Calculated properties

formula; space group; case; method; remark; formation enthalpy [eV per atom]; experiment
Ge3 V5; I4/mcm; -; rVV10; -; -0.28; formation enthalpy -331.8 kJ/mol, or -0.4299 eV/atom (tetragonal, 298 K)
In4P2BiSb; Pm; Pm order with 83% unlike pairs; PET-MAD-S 1.6 (machine-learned potential); -; -0.20; -
ScRh4In3; Pmmm; -; SCAN; doubtful: it includes the strain energy of another functional's geometry; -0.68; -
Ce2 Ni1 O2 Se2; P-4m2; -; DFT (r2SCAN); -; -2.50; -
C4 Ge2 Pb1 Si3 Sn2; P1; -; DFT (PBEsol); -; 0.62; -
Cu2 Te4 Tl2 Zr1; C222; -; hybrid DFT (HSE06); -; -0.55; -
Hf1 N4 Nb1 Ti2; Cmmm; -; DFT (r2SCAN); -; -1.72; -
Hf3 O24 Ra1 V8; P-1; -; hybrid DFT (HSE06); -; -2.83; -
Na2MgGeO4; Pc; -; DFT (r2SCAN); -; -2.21; -
MgCd5S6; C222; -; hybrid DFT (HSE06); doubtful: it includes the strain energy of another functional's geometry; -0.87; -
K1 Li1 Mg1 P1 Sb1; P4/nmm; -; rev-vdW-DF2; -; -0.64; -
NSe2; P1; -; r²SCAN+rVV10; -; 0.05; -
In2 Pt2 Rh1 Y3 Zn1; Amm2; -; DFT (r2SCAN); -; -1.00; -
As1 Cs1 Zn1; P63/mmc; -; SCAN+rVV10; -; -0.52; -
Bi1 La1 Se3; Cmcm; -; r²SCAN+rVV10; -; -1.37; -
Cl6 Mg1 Mn2; C2/m; -; hybrid DFT (HSE06); "not the ground state; doubtful: it includes the strain energy of another functional's geometry"; -1.74; -
C6 Fe1 Mn1 N6 Rb2; Fm-3m; -; DFT (PBEsol); -; -0.16; -
In1 Nb4 Ti1; Amm2; -; DFT (r2SCAN); -; -0.07; -
As1 O4 Ta1; Cmc21; -; DFT (LDA); doubtful: it includes the strain energy of another functional's geometry; -2.47; -
Ag2 La1 Sr2; P4/mbm; -; DFT (r2SCAN); -; -0.17; -
SnSi4C5; I-4m2; -; optB88-vdW; doubtful: it includes the strain energy of another functional's geometry; 0.01; -
Co1 Mg1 Te3; P-3; -; r²SCAN+rVV10; -; -0.44; -
Li10N3I; P-6m2; -; DFT (r2SCAN); -; -0.60; -
C3 Ga4; R-3m; -; r²SCAN+D3(BJ)-ATM; -; 0.41; -